DFT results

Within r2SCAN, CeAsO (space group #129) (remark: doubtful: the cells may be in different spin or electronic states, so their differences needn't come from the stated change; another spin order may be lower) is found to have a net moment per formula unit of 0.89 μB.

LaLuF6 (space group #11) was studied in r2SCAN, where its net magnetic moment equals 0.00 μB per formula unit.

Mg2ZrPd3 (space group #123) was studied in r2SCAN, where its net moment per formula unit equals 0.00 μB.

Within r2SCAN, SrRuTeO6 (space group #149) is found to have a net moment per formula unit of 0.00 μB.

LaPtO (space group #63) was studied in r2SCAN, where its total magnetization per formula unit equals 0.00 Bohr magnetons.

Within r2SCAN+U, Mg2V4O9 (space group #9) is found to have a magnetic moment of 6.0 μB/formula unit.

Within r2SCAN, Ta2Co2GeSi (space group #122) is found to have a total magnetic moment of 0.00 μB per formula unit.

Within r2SCAN, Pr2Rh2Ge (space group #15) (remark: 4f moments left out) is found to have a net moment per formula unit of 0.00 μB.

Within r2SCAN+rVV10, HgSbP (space group #156) is found to have a total magnetic moment of 0.00 μB/formula unit.

LaBiTeO6 (space group #19) was studied in r2SCAN, where its total spin moment equals 0.00 μB/formula unit.

TbTl3 (space group Pm-3m) was studied in r2SCAN (remark: 4f moments left out), where its total magnetic moment per formula unit equals 0.00 μB.

NpOI (space group #129) was studied in LDA+U (remark: other calculations of this phase find no net moment), where its total magnetic moment equals 4.00 μB/formula unit.

Cs3RbFeO3 (space group #2) was studied in r2SCAN (remark: another spin order may be lower), where its net moment per formula unit equals 4.0 μB.

LuIn (space group #123) was studied in PBE, where its total magnetic moment equals 0.00 μB per formula unit.

Within r2SCAN+rVV10, TlGeSbTe3 (space group #156) is found to have a magnetic moment per formula unit of 0.00 μB.

Na2MgGeTe4 (space group #5) was studied in r2SCAN+rVV10, where its magnetic moment equals 0.00 μB per formula unit.